Calculated properties

## monoclinic CdHgTe₃Zn (space group Cm, no. 8)
Stillinger-Weber (force field) results
cell volume V (Z = 2): 382.8 Å³

## monoclinic FeNiPdV (space group P2/m, no. 10)
SevenNet-0 (machine-learned potential) results
unit cell volume: 50.94 Å³
number of atoms in the cell: 4
volume per atom: 12.73 Å³

## trigonal PbSeTeZn (space group P3m1, no. 156)
DFT-r2SCAN results
volume of the unit cell: 131.0 Å³
number of formula units Z: 1

## monoclinic GeLi₄MgO₈SiZn (space group Pm, no. 6)
vdW-DF results
cell volume: 180.7 Å³
number of formula units Z: 1

## tetragonal lithium tetrahydroberyllate (space group I4̄2m, no. 121)
DFT-r2SCAN results
conventional cell volume (Z = 2): 130.9 Å³

## hexagonal B₂OsTc (space group P6̄m2, no. 187)
DFT-r2SCAN results
volume of the unit cell (Z = 1): 41.36 Å³
volume per atom: 10.34 Å³

## trigonal AgIn₂Pd₂Tb (space group P3̄m1, no. 164)
DFT-PBE results
volume of the unit cell: 122.2 Å³
number of formula units Z: 1

## ZnGeP2 (space group C2)
DFT-r2SCAN results
unit cell volume (8 atoms): 158.9 Å³

## double perovskite barium magnesium tungstate
DFT-r2SCAN results
unit cell volume (40 atoms): 533.2 Å³

## orthorhombic TiZn₆Zr₅ (space group Cmmm, no. 65)
DFT-r2SCAN results
unit-cell volume (24 atoms): 428.2 Å³

## CdCl2-type cobalt(II) chloride
DFT (LDA) results
cell volume (hexagonal axes, Z = 3): 164.7 Å³
volume per atom: 18.30 Å³

## rhombohedral LiO₆RbTa₂ (space group R3m, no. 160)
DFT-PBE results
cell volume V (hexagonal axes): 395.5 Å³
number of formula units Z: 3